crystal	space group	functional	remark	energy above the ground-state hull [meV atom⁻¹]	calculated density [g/cm³]	SOC-corrected formation energy [eV/atom]
potassium promethium samarium telluride (K3Pm2SmTe6)	C2/m, no. 12	r2SCAN+rVV10	4f levels left out	0.0	5.04	-1.660